DFT results

Task: estimate the DFT (PBEsol) result for tetragonal Ba$_2$InO$_3$F (P4/nmm).
Answer: volume of the conventional unit cell 239.7 Å³, number of formula units Z 2 and volume per atom 17.12 Å³

Q: What does r2SCAN+rVV10 give for 1T-VSe2 (P-3m1)?
A: The cell volume V (Z = 1) is 61.59 Å³ and the volume per atom is 20.53 Å³.

Task: estimate the r2SCAN+D4 result for magnesiochromite (MgCr$_2$O$_4$).
Answer: unit cell volume (Z = 8) 595.8 Å³

Task: estimate the HSE06+D3 result for tetragonal BiWO$_4$Cl (P4/nmm).
Answer: unit-cell volume (14 atoms) 219.1 Å³ and volume per atom 15.65 Å³

Q: What does hybrid DFT (HSE06) give for Mg2Cd3S4Te (R3m)?
A: The unit cell volume (hexagonal axes) is 790.8 Å³, the number of formula units Z is 3 and the volume per atom is 26.36 Å³.

Q: What does DFT (PBEsol) give for orthorhombic C$_3$Si$_2$ (Imma)?
A: The conventional cell volume is 191.0 Å³ and the number of atoms in the cell is 20.

Task: estimate the DFT (PBEsol) result for KLiZnTe2 (I-4m2).
Answer: volume of the conventional unit cell 275.9 Å³, number of atoms in the cell 10 and volume per atom 27.59 Å³

Q: What does DFT (PBEsol) give for tetragonal Cu$_2$SnGeAs$_4$ (I$\bar{4}$)?
A: The volume of the conventional unit cell (16 atoms) is 355.5 Å³ and the volume per atom is 22.22 Å³.

Q: What does DFT (PBEsol) give for cubic HfFeCo$_4$ (F$\bar{4}$3m)?
A: The cell volume (24 atoms) is 290.7 Å³ and the volume per atom is 12.11 Å³.

Q: What does HISS give for ScYAsSb (R3m)?
A: The cell volume (hexagonal axes, Z = 3) is 298.3 Å³.

Task: estimate the vdW-DF3-opt2 result for Sr2Te (R-3m).
Answer: conventional cell volume (hexagonal axes) 394.3 Å³ and number of atoms in the cell 9

Task: estimate the DFT (r2SCAN) result for TiCuAuZn (F-43m).
Answer: cell volume V 235.5 Å³, number of atoms in the cell 16 and volume per atom 14.72 Å³

Task: estimate the r2SCAN+rVV10 result for Pt2Mo-type MoNi$_2$.
Answer: unit cell volume (6 atoms) 71.46 Å³ and volume per atom 11.91 Å³

Q: What does r2SCAN+rVV10 give for Pb2ScTaO6 (R3)?
A: The conventional cell volume (hexagonal axes, Z = 3) is 402.3 Å³.

Task: estimate the PET-OMat-S (machine-learned potential) result for orthorhombic BaAu$_2$InS$_4$ (I222).
Answer: unit cell volume 410.1 Å³ and number of atoms in the cell 16

Task: estimate the SOGGA result for cubic ZnCo$_2$Ga (Fm$\bar{3}$m).
Answer: unit cell volume 179.9 Å³, number of atoms in the cell 16 and volume per atom 11.24 Å³

Task: estimate the DFT (r2SCAN) result for tetragonal TiHfCN (P4/mmm).
Answer: unit cell volume 43.94 Å³, number of atoms in the cell 4 and volume per atom 10.98 Å³

Task: estimate the DFT (PBEsol) result for monoclinic La$_2$Ti$_2$O$_7$ (C2/m).
Answer: volume of the conventional unit cell 357.0 Å³ and number of atoms in the cell 22

Q: What does DFT (PBEsol) give for FeCo3Ni (P21/m)?
A: The unit cell volume (10 atoms) is 105.8 Å³ and the volume per atom is 10.58 Å³.

Task: estimate the PET-OMat-S (machine-learned potential) result for tetragonal HfZr$_3$O$_8$ (P$\bar{4}$m2).
Answer: unit cell volume 137.7 Å³ and number of atoms in the cell 12

Q: What does DFT (PBEsol) give for LaRhSi3 (I4mm)?
A: The unit-cell volume is 176.0 Å³ and the number of formula units Z is 2.

Task: estimate the GFN1-xTB (tight binding) result for cubic Al$_4$SbP$_3$ (P$\bar{4}$3m).
Answer: unit cell volume (8 atoms) 176.8 Å³

Task: estimate the WC result for monoclinic TaNbP$_4$ (Cm).
Answer: conventional cell volume 189.0 Å³, number of formula units Z 2 and volume per atom 15.75 Å³

Q: What does DFT (r2SCAN) give for Hf6W3Mo2Re6Zn (C2)?
A: The cell volume (Z = 2) is 627.1 Å³ and the volume per atom is 17.42 Å³.